Computed values

Within r²SCAN+rVV10, Ca2BeAsP (space group C2/m) is found to have a magnetization M of 0.00 μB per atom. GaGeBi2 (space group Pm) was studied in r²SCAN+rVV10, where its magnetization M equals 0.00 μB per atom. Within WC, CoRuPd2Si2 (space group P-4m2, tetragonal) is found to have a magnetization M of 0.27 μB per atom. Within r²SCAN+U, YFeW2O8 (space group P-1) is found to have a magnetization M of 0.00 μB per atom. Within r²SCAN+rVV10, BaPdNpTe3 (space group P21/m) is found to have a magnetization M of 0.65 μB per atom. Rb2CoBr5 (space group Pmmm, orthorhombic) was studied in r²SCAN+U+rVV10, where its magnetization M equals 0.00 μB per atom. Within DFT (r2SCAN), Fe4CoSi (space group P4/mmm, tetragonal) is found to have a magnetization M of 0.00 μB per atom. Within r²SCAN+rVV10, Rb3KLi2Y2(O2)F10 (space group C2/c, monoclinic) is found to have a magnetization M of 0.00 μB per atom. CeY2PuSe4 (space group P2/m, monoclinic) was studied in DFT (r2SCAN), where its magnetization M equals 0.89 μB per atom. Within DFT (r2SCAN), Ca2FePt4Ge3 (space group P-4m2, tetragonal) is found to have a magnetization M of 0.28 μB per atom. Within DFT (r2SCAN), Sc2CrB6 (space group Pbam) is found to have a magnetization M of 0.00 μB per atom. Within DFT (r2SCAN), V6PdGe (space group Pm-3, cubic) is found to have a magnetization M of 0.00 μB per atom.